First-principles data

Calculations on CaO with r2SCAN yield an effective mass of electrons of 0.57 mₑ. Experiment gives CaO (phase not stated) an electron mass of 0.5 m_e (700 K, Hall mobility).
Calculations on B1 SrTe (+1.6% biaxial strain in the (001) plane, other dimensions held) with GLLB-SC (remark: doubtful) yield an effective mass of electrons of 0.37 mₑ.
Calculations on Cs2AgPdI5 [P4/mmm] with r²SCAN+rVV10 yield an effective mass of electrons of 0.23 mₑ.
With WC, we obtain for O3-NaRhO2 an effective mass of electrons of 0.86 mₑ.
Calculations on CdSn2ZnO4 [I4mm] (on the lattice of MgSn2ZnO4) with PBE+D3 yield an effective mass of electrons of 0.49 mₑ.
With PBE, we obtain for Na2HI [P4/mmm] (remark: doubtful) an effective mass of electrons of 0.34 mₑ.
Calculations on ZnTe (at 1 GPa) with PBEsol yield an effective mass of electrons of 0.09 mₑ. As measured, ZnTe (F-43m) at ambient pressure has an electron mass of 0.12 m_e (average weighted mass).
Calculations on ScAlN2 [P3m1] with LAK (remark: doubtful) yield an effective mass of electrons of 0.85 mₑ.
With r2SCAN, we obtain for cristobalite-like BPO4 an effective mass of electrons of 0.55 mₑ.
Calculations on Ca4Te3S [Pm-3m] with SCAN yield an effective mass of electrons of 0.37 mₑ.
Calculations on α-GeTe [R3m] (+1.6% biaxial strain in the (0001) plane, other dimensions held) with PBE yield an effective mass of electrons of 0.29 mₑ.
With LDA (VWN), we obtain for MgZnSSe [P3m1] (at 3 GPa) an effective mass of electrons of 0.17 mₑ.